Simulation summary

[r2SCAN + SOC] Bi2Ba2O2Se3 [C2/m], holes (remark: The undoped crystal's own electrons and holes change the coefficient by 10 μV/K or more up to 10¹⁸ per cm³ at 900 K, and the second set's often at heavier doping and lower temperature too. Those values hang on the gap, and on giving electrons and holes the same relaxation time. r2SCAN usually makes a gap too narrow. HSE06 gives these bands a gap of 1.42 eV): thermoelectric power (TEP) at 600 K with doping of 1e+18 per cubic centimetre = 604 uV/K, thermoelectric power (TEP) at 600 K with doping of 1e+19 per cubic centimetre = 408 uV/K, thermoelectric power (TEP) at 600 K with doping of 1e+20 per cubic centimetre = 223 uV/K, thermoelectric power (TEP) at 600 K with doping of 1e+21 per cubic centimetre = 79 uV/K
[r2SCAN + SOC] SrBa2BN3 [P4/mmm], holes (remark: The undoped crystal's own electrons and holes change the coefficient by 10 μV/K or more up to 10¹⁸ per cm³ at 900 K, and the second set's often at heavier doping and lower temperature too. Those values hang on the gap, and on giving electrons and holes the same relaxation time. r2SCAN usually makes a gap too narrow): thermoelectric power (TEP) at 600 K with doping of 1e+18 per cubic centimetre = 731 uV/K, thermoelectric power (TEP) at 600 K with doping of 1e+19 per cubic centimetre = 534 uV/K, thermoelectric power (TEP) at 600 K with doping of 1e+20 per cubic centimetre = 341 uV/K, thermoelectric power (TEP) at 600 K with doping of 1e+21 per cubic centimetre = 170 uV/K
[HSE06 + SOC] ZrHfMg2N4 [P2/m], negative charge carriers (e⁻): thermoelectric power (TEP) at 600 K with doping of 1e+18 per cubic centimetre = -578 uV/K, thermoelectric power (TEP) at 600 K with doping of 1e+19 per cubic centimetre = -381 uV/K, thermoelectric power (TEP) at 600 K with doping of 1e+20 per cubic centimetre = -194 uV/K, thermoelectric power (TEP) at 600 K with doping of 1e+21 per cubic centimetre = -60 uV/K
[HSE06 + SOC] Pt3Sr2O8 [C2/m], negative charge carriers (e⁻): thermoelectric power (TEP) at 600 K with doping of 1e+18 per cubic centimetre = -736 uV/K, thermoelectric power (TEP) at 600 K with doping of 1e+19 per cubic centimetre = -537 uV/K, thermoelectric power (TEP) at 600 K with doping of 1e+20 per cubic centimetre = -339 uV/K, thermoelectric power (TEP) at 600 K with doping of 1e+21 per cubic centimetre = -144 uV/K
[HSE06 + SOC] HfLa2SrO6 [R3], negative charge carriers (e⁻): thermoelectric power (TEP) at 600 K with doping of 1e+18 per cubic centimetre = -508 uV/K, thermoelectric power (TEP) at 600 K with doping of 1e+19 per cubic centimetre = -312 uV/K, thermoelectric power (TEP) at 600 K with doping of 1e+20 per cubic centimetre = -138 uV/K, thermoelectric power (TEP) at 600 K with doping of 1e+21 per cubic centimetre = -73 uV/K
[HSE06 + SOC] Al4ThC4 [I4/m], holes: thermoelectric power (TEP) at 600 K with doping of 1e+18 per cubic centimetre = -80 uV/K, thermoelectric power (TEP) at 600 K with doping of 1e+19 per cubic centimetre = 292 uV/K, thermoelectric power (TEP) at 600 K with doping of 1e+20 per cubic centimetre = 261 uV/K, thermoelectric power (TEP) at 600 K with doping of 1e+21 per cubic centimetre = 116 uV/K
[r2SCAN + SOC] BiCa2Ba2SbO [I4mm], holes (remark: The undoped crystal's own electrons and holes change the coefficient by 10 μV/K or more up to 10¹⁹ per cm³ at 600 K and up to 10¹⁹ at 900 K, and the second set's often at heavier doping and lower temperature too. Those values hang on the gap, and on giving electrons and holes the same relaxation time. r2SCAN usually makes a gap too narrow. HSE06 gives these bands a gap of 0.39 eV): thermoelectric power (TEP) at 600 K with doping of 1e+18 per cubic centimetre = 125 uV/K, thermoelectric power (TEP) at 600 K with doping of 1e+19 per cubic centimetre = 244 uV/K, thermoelectric power (TEP) at 600 K with doping of 1e+20 per cubic centimetre = 93 uV/K
[HSE06 + SOC] perovskite ZnNaF3, holes: thermoelectric power (TEP) at 600 K with doping of 1e+18 per cubic centimetre = 802 uV/K, thermoelectric power (TEP) at 600 K with doping of 1e+19 per cubic centimetre = 604 uV/K, thermoelectric power (TEP) at 600 K with doping of 1e+20 per cubic centimetre = 406 uV/K, thermoelectric power (TEP) at 600 K with doping of 1e+21 per cubic centimetre = 208 uV/K